r2SCAN+U predicts that Ra2LaCu2CoO7 (Pmmm) has a sizes of spin moments (with spin-orbit coupling, Cu) of 0.58 μB and a sizes of spin moments (with spin-orbit coupling, Co) of 1.70 μB.
r2SCAN+U predicts that MnP2O6 (C2/c) has an elastic constant (C11) of 68.8 GPa, an elastic constant (C12) of 35.6 GPa, an elastic constant (C13) of 38.0 GPa, an elastic constant (C22) of 120 GPa, an elastic constant (C23) of 59.0 GPa and an elastic constant (C33) of 84.3 GPa.
DFT (r2SCAN) predicts that ordered Ba0.5Sr0.5Pd2 (F-43m) has a reflectance (450 nm) of 41 %, a reflectance (550 nm) of 58 %, a reflectance (633 nm) of 52 % and a reflectance (650 nm) of 51 %.
DFT (r2SCAN) predicts that SrCuZn2Al (Imm2) has a unscreened plasma energy of free electrons of 5.94 eV, a least unscreened plasma energy over polarisations of 5.17 eV, a lowest plasmon of 12.12 eV, a plasmonic quality −ε1/ε2 at 633 nm of 1.0, a sunlight absorbed by an opaque piece of 29 % and a daylight through a 10 nm film of 30 %.
r2SCAN+rVV10 predicts that Ba6Pt2P (C2/m) (remark: metallic, and in good metals electrons carry most of the heat) has a bulk over shear modulus of 2.45, a longitudinal sound speed of 2.17 km/s, a transverse sound speed of 1.12 km/s, a mean sound speed of 1.25 km/s, a Debye temperature of 104 K and a minimum lattice thermal conductivity of 0.19 W/(m K).
DFT (r2SCAN) gives PtAg2CuAl4 (P3m1) a lowest optical phonon at the zone centre (negative if imaginary) of 27.14 cm⁻¹.
DFT (r2SCAN) predicts that GdZnGa (P6_3/mmc) has an electrons per atom (filled shells, Ga 4s) of 1.3, a band centre from the Fermi level (filled shells, Ga 4s) of -6.53 eV, an electrons per atom (filled shells, Ga 4p) of 2.8 and a band centre from the Fermi level (filled shells, Ga 4p) of -2.06 eV.
PBEsol+DMFT gives Mn5Ga2Al (I4/mmm) (remark: not the ground state) a largest lasting moment of a d shell in the paramagnet of 2.153 μB and a largest instantaneous moment of a d shell of 2.745 μB.
DFT (r2SCAN) gives Mg6PdPt5 (Cmmm) a states at the Fermi level per eV per atom of its element (Pd 4d) of 0.083 and a states at the Fermi level per eV per atom of its element (Pt 5d) of 0.098.
DFT (r2SCAN) predicts that FeAl2Si2 (C2/m) has a volume of 13.9 Å³ per atom.
r2SCAN+D3 gives cubic perovskite BaIrO3 (remark: in its own antiferromagnetic order) a net magnetic moment of 0.00 μB per atom. As measured, BaIrO3 (9R, C2/m) has a saturation moment per atom of 0.006 μB (single crystal, weak ferromagnetism, approximate, below Tc).
r2SCAN+rVV10 predicts that C11H16Cl4 (P2_1) has a mean Bader basin volume (C) of 8.4 Å³, a mean Bader basin volume (H) of 6.6 Å³ and a mean Bader basin volume (Cl) of 29.1 Å³.